{"formula": "Y₅GeS₅", "sg": "#12", "xc": "DFT (r2SCAN)", "density of states at the Fermi energy [per eV per atom]": 0.19}
{"formula": "La₃GeP", "sg": "#59", "xc": "r2SCAN+rVV10", "density of states at the Fermi energy [per eV per atom]": 0.60}
{"formula": "Nb₂VPd₉", "sg": "#123", "xc": "DFT (r2SCAN)", "density of states at the Fermi energy [per eV per atom]": 0.23}
{"formula": "Ir₂PtZn₄", "sg": "#65", "xc": "DFT (r2SCAN)", "density of states at the Fermi energy [per eV per atom]": 0.37}
{"formula": "YbZnGaAl₂", "sg": "#107", "xc": "DFT (r2SCAN)", "density of states at the Fermi energy [per eV per atom]": 0.35}
{"formula": "VNi2Cu", "sg": "P4/mmm", "xc": "DFT (r2SCAN)", "density of states at the Fermi energy [per eV per atom]": 0.93}
{"formula": "Y₂Ir₆B", "sg": "#225", "xc": "DFT (r2SCAN)", "density of states at the Fermi energy [per eV per atom]": 0.40}
{"formula": "SrYZn₁₀", "sg": "#47", "xc": "DFT (r2SCAN)", "density of states at the Fermi energy [per eV per atom]": 0.31}
{"formula": "LaCu₂Zn", "sg": "#62", "xc": "DFT (r2SCAN)", "density of states at the Fermi energy [per eV per atom]": 0.48}
{"formula": "Mg₂ZrNbN₄", "sg": "#10", "xc": "DFT (r2SCAN)", "density of states at the Fermi energy [per eV per atom]": 0.22}
{"formula": "Tl₂MnNpTe₄", "sg": "#10", "xc": "r2SCAN+rVV10", "density of states at the Fermi energy [per eV per atom]": 0.15}
{"formula": "Zr5Sb3Se", "sg": "P63/mcm", "xc": "DFT (r2SCAN)", "density of states at the Fermi energy [per eV per atom]": 0.61}
{"formula": "Y3Mg4", "sg": "P63/m", "xc": "DFT (r2SCAN)", "density of states at the Fermi energy [per eV per atom]": 0.81}
{"formula": "Hf₄PtGe", "sg": "#124", "xc": "DFT (r2SCAN)", "density of states at the Fermi energy [per eV per atom]": 0.83}
{"formula": "Hf₃Pd₂Zn₃", "sg": "#189", "xc": "DFT (r2SCAN)", "density of states at the Fermi energy [per eV per atom]": 0.71}
{"formula": "Mg₅Rh₄Pt", "sg": "#123", "xc": "DFT (r2SCAN)", "density of states at the Fermi energy [per eV per atom]": 0.39}
{"formula": "YFeSb₂", "sg": "#129", "xc": "DFT (r2SCAN)", "density of states at the Fermi energy [per eV per atom]": 0.35}
{"formula": "Cs₂Hg₅", "sg": "#12", "xc": "DFT (r2SCAN)", "density of states at the Fermi energy [per eV per atom]": 0.42}
{"formula": "V₆MnAl", "sg": "#38", "xc": "DFT (r2SCAN)", "density of states at the Fermi energy [per eV per atom]": 0.98}
{"formula": "Sr₂Rh₃PdSb₄", "sg": "#115", "xc": "DFT (r2SCAN)", "density of states at the Fermi energy [per eV per atom]": 0.51}
{"formula": "Ti₂NbGa₂", "sg": "#127", "xc": "DFT (r2SCAN)", "density of states at the Fermi energy [per eV per atom]": 0.92}
{"formula": "Zr6Co2Ga", "sg": "Immm", "xc": "DFT (r2SCAN)", "density of states at the Fermi energy [per eV per atom]": 0.80}
{"formula": "TiNb₂Ir", "sg": "#40", "xc": "DFT (r2SCAN)", "density of states at the Fermi energy [per eV per atom]": 0.71}
{"formula": "Ra₂LaIrO₆", "sg": "#225", "xc": "DFT (r2SCAN)", "density of states at the Fermi energy [per eV per atom]": 0.33}
{"formula": "RuPtAs₆", "sg": "#12", "xc": "DFT (r2SCAN)", "density of states at the Fermi energy [per eV per atom]": 0.005}
{"formula": "Ba₇Al₄Bi₉", "sg": "#59", "xc": "r2SCAN+rVV10", "density of states at the Fermi energy [per eV per atom]": 0.029}
{"formula": "NiAs-type CrTe", "xc": "DFT (r2SCAN)", "density of states at the Fermi energy [per eV per atom]": 0.38}
{"formula": "LaNi₂AsP", "sg": "#129", "xc": "DFT (r2SCAN)", "density of states at the Fermi energy [per eV per atom]": 0.37}
{"formula": "Nb₇Ru₆B₈", "sg": "#175", "xc": "DFT (r2SCAN)", "density of states at the Fermi energy [per eV per atom]": 0.39}
{"formula": "ScZrAg", "sg": "#63", "xc": "DFT (r2SCAN)", "density of states at the Fermi energy [per eV per atom]": 0.91}
{"formula": "La₂SnTe", "sg": "#15", "xc": "r2SCAN+rVV10", "density of states at the Fermi energy [per eV per atom]": 0.17}
{"formula": "Pd₃Au₂Zn₄", "sg": "#12", "xc": "DFT (r2SCAN)", "density of states at the Fermi energy [per eV per atom]": 0.27}